First-principles data

monoclinic Cs₂OsO₂F₄ [#12] (+2.4% uniaxial strain along [001]) was studied in r2SCAN, where its lowest zone-center optical phonon frequency (negative if imaginary) equals 54.66 cm⁻¹, its mean high-frequency relative permittivity equals 2.586 and its direction-averaged n(0) equals 1.608.
A tellurium monovacancy in monoclinic BiTeO₄ [#5] was studied in DD-RSH-CAM, where its (1+/2+) level relative to the valence band maximum equals 1.01 eV, its (1+/2+) level's depth below the conduction band minimum equals 3.47 eV, its (2−/1−) level relative to the valence band maximum equals 2.58 eV and its (2−/1−) level's depth below the conduction band minimum equals 1.90 eV.